{"compound": "Cu2HgSiTe2S2", "space_group": "C2", "system": "at 300 K", "method": "r²SCAN", "κ_L along a in a single 100 nm grain [W m⁻¹ K⁻¹]": 0.69, "κ_L along b in a single 100 nm grain [W m⁻¹ K⁻¹]": 0.86, "lattice thermal conductivity κ_L of an individual 100 nm crystallite along the c axis [W m⁻¹ K⁻¹]": 0.84}
{"compound": "monoclinic MoO(PO4)", "space_group": "Cc, #9", "system": "T/K = 600", "method": "r2SCAN+U", "κ_L along a in a single 100 nm grain [W m⁻¹ K⁻¹]": 2.8, "κ_L along b in a single 100 nm grain [W m⁻¹ K⁻¹]": 1.5, "lattice thermal conductivity κ_L of an individual 100 nm crystallite along the c axis [W m⁻¹ K⁻¹]": 2.5}
{"compound": "CsVCl3", "space_group": "P63/mmc", "system": "at 300 K", "method": "r2SCAN+U+rVV10", "κ_L along a in a single 100 nm grain [W m⁻¹ K⁻¹]": 0.68, "κ_L along b in a single 100 nm grain [W m⁻¹ K⁻¹]": 0.68, "lattice thermal conductivity κ_L of an individual 100 nm crystallite along the c axis [W m⁻¹ K⁻¹]": 3.6}
{"compound": "chalcopyrite MgSnP2", "system": "T/K = 300", "method": "r²SCAN", "κ_L along a in a single 100 nm grain [W m⁻¹ K⁻¹]": 6.5, "κ_L along b in a single 100 nm grain [W m⁻¹ K⁻¹]": 6.5, "lattice thermal conductivity κ_L of an individual 100 nm crystallite along the c axis [W m⁻¹ K⁻¹]": 7.2}
{"compound": "orthorhombic Cu3NbTe2Se2", "space_group": "Cmm2, #35", "system": "T/K = 600", "method": "r2SCAN+rVV10", "κ_L along a in a single 100 nm grain [W m⁻¹ K⁻¹]": 1.7, "κ_L along b in a single 100 nm grain [W m⁻¹ K⁻¹]": 1.6, "lattice thermal conductivity κ_L of an individual 100 nm crystallite along the c axis [W m⁻¹ K⁻¹]": 1.6}
{"compound": "rhombohedral Ca2ZrSnO6", "space_group": "R3, #146", "system": "T/K = 300", "method": "r²SCAN", "κ_L along a in a single 100 nm grain [W m⁻¹ K⁻¹]": 5.0, "κ_L along b in a single 100 nm grain [W m⁻¹ K⁻¹]": 5.0, "lattice thermal conductivity κ_L of an individual 100 nm crystallite along the c axis [W m⁻¹ K⁻¹]": 4.6}
{"compound": "triclinic PtSi3As2", "space_group": "P1, #1", "system": "T/K = 600", "method": "r²SCAN", "κ_L along a in a single 100 nm grain [W m⁻¹ K⁻¹]": 5.3, "κ_L along b in a single 100 nm grain [W m⁻¹ K⁻¹]": 5.7, "lattice thermal conductivity κ_L of an individual 100 nm crystallite along the c axis [W m⁻¹ K⁻¹]": 5.3}
{"compound": "Ba6PtRu2O12Cl2", "space_group": "P-3m1", "system": "at 300 K", "method": "r²SCAN", "κ_L along a in a single 100 nm grain [W m⁻¹ K⁻¹]": 1.2, "κ_L along b in a single 100 nm grain [W m⁻¹ K⁻¹]": 1.2, "lattice thermal conductivity κ_L of an individual 100 nm crystallite along the c axis [W m⁻¹ K⁻¹]": 0.60}